Calculated properties

We ran DFT (r2SCAN) on La13Au2 (P-1) and found that its Drude plasma frequency is 1.58 eV, its √⟨v_F²⟩ is 1.65 ×10⁵ m/s, its ρλ is 35.4 ×10⁻¹⁶ Ω m², its smallest principal plasma frequency is 1.42 eV, its largest principal plasma frequency is 1.71 eV and its product of resistivity and electron mean free path along the most favourable axis is 31.3 ×10⁻¹⁶ Ω m².
We ran DFT (r2SCAN) on Mg2RhIn3 (Pmma) and found that its shear elastic modulus is 20.8 GPa, its E is 55.9 GPa, its Poisson's ratio is 0.35, its density is 6.52 g/cc, its bulk modulus B is 55.2 GPa and its universal anisotropy index A^U is 3.4.
When holes in ScTaIr2Sb2 (Pmn2_1) is calculated with HSE06+SOC, the thermopower at 600 K for a doping level of 1e+18 cm⁻³ is 565 μV/K, the thermopower at 600 K for a doping level of 1e+19 cm⁻³ is 367 μV/K, the thermopower at 600 K for a doping level of 1e+20 cm⁻³ is 177 μV/K and the thermopower at 600 K for a doping level of 1e+21 cm⁻³ is 57 μV/K.
We ran r²SCAN+U on honeycomb layered Na3Co2SbO6 and found that its rms vibrational amplitude of sodium along a single axis at T = 0 K is 0.060 Å, its rms vibrational amplitude of cobalt along a single axis at T = 0 K is 0.040 Å, its rms vibrational amplitude of antimony along a single axis at T = 0 K is 0.029 Å and its rms vibrational amplitude of oxygen along a single axis at T = 0 K is 0.054 Å.
When CsZnScS3 (Cmcm) is calculated with hybrid DFT (HSE06), the lattice thermal conductivity along the most conductive direction at room temperature from the Boltzmann transport equation with HSE06 is 3.57 W/(m K).
We ran DFT (r2SCAN) on SrCrNiAs2 (I-4m2) and found that its abs(CQ) for Cr is 1.41 MHz, its highest Cr NQR frequency is 0.706 MHz, its Vzz at the Ni nucleus is -1.40 ×10²¹ V/m², its nickel electric field gradient (EFG) asymmetry parameter is 0.00, its abs(CQ) for Ni is 5.47 MHz and its highest Ni NQR frequency is 2.74 MHz.
When C8H12ClN3O3S (P21) is calculated with r²SCAN+rVV10, the first-neighbor distance r(H–O) is 0.98 Å, the first-neighbor distance r(H–N) is 1.02 Å, the first-neighbor distance r(C–H) is 1.08 Å, the first-neighbor distance r(C–O) is 1.22 Å, the first-neighbor distance r(C–N) is 1.32 Å and the first-neighbor distance r(C–S) is 1.80 Å.
When a pair made of a nitrogen-on-oxygen substitution and a nitrogen-on-oxygen substitution in wurtzite zinc oxide is calculated with DFT (r2SCAN) (remark: the host may rearrange around N_O–N_O(+3)), the (+3/+2) level relative to the valence band maximum is -0.22 eV.
When Y11Al20CrO48 (F222) is calculated with DFT (r2SCAN) (remark: the magnetic order is undecided), the largest atomic magnetic moment is 2.60 μB, the saturation magnetisation μ_0M_s is 0.04 T and the energetic preference for ferromagnetism over the lowest-lying alternative ordering is 0.0 meV per magnetic atom.
When Ni4BiSb12 (Im-3) is calculated with DFT (r2SCAN), the 3d orbital population per Ni atom (occupied states) is 8.9, the occupied Ni 3d band center relative to the Fermi level is -2.56 eV, the 6s orbital population per Bi atom (occupied states) is 1.9, the occupied Bi 6s band center relative to the Fermi level is -10.89 eV, the 6p orbital population per Bi atom (occupied states) is 3.0 and the occupied Bi 6p band center relative to the Fermi level is -2.74 eV.
When ZrNiIn2 (Cmcm) is calculated with DFT (r2SCAN), the unscreened Drude plasma energy is 2.68 eV, the minimum Drude plasma frequency over polarization directions is 2.36 eV, the lowest plasmon energy is 13.51 eV, the solar absorptance of an opaque sample is 46 %, the VLT (10 nm film) is 26 % and the hyperbolic bandwidth is 0.00 eV.
When a tin-on-arsenic substitution in La5In2As (I4/mcm) (1 of 4 replaced) is calculated with DFT (LDA) (remark: doubtful: it includes the strain energy of another functional's geometry), the substitution energy is 0.7 eV.
We ran r²SCAN+U on Zn2MnSbO6 (P1) and found that its F_vib(50 K) is 66 meV per atom, its F_vib(100 K) is 64 meV per atom, its F_vib(200 K) is 56 meV per atom, its F_vib(298 K) is 40 meV per atom, its F_vib(600 K) is -46 meV per atom and its F_vib(1000 K) is -215 meV per atom.
When CuAlGeSe4 (I-4) is calculated with DFT (r2SCAN), the root-mean-square displacement of selenium along the c axis at 298 K is 0.101 Å and the √⟨u_⊥c²⟩ of Se at 298 K is 0.101 Å.
When InGaP2S8 (P222) is calculated with r²SCAN+rVV10, the enthalpy of formation is -0.4 eV atom⁻¹.
We ran DFT (r2SCAN) on CaIr2In9 (P6/mmm) and found that its density of states at the Fermi level with spin-orbit coupling is 0.29 per eV per atom.